r²SCAN run on BiZn2VO6 (P-1) finished: hole Fröhlich coupling constant α = 4.88, Fröhlich polaron binding energy for holes = 262.0 meV, average energy of the polar LO modes = 50 meV, high-frequency relative permittivity used in polaron modelling = 4.61, static dielectric constant ε_0 in the Fröhlich polaron model = 14.9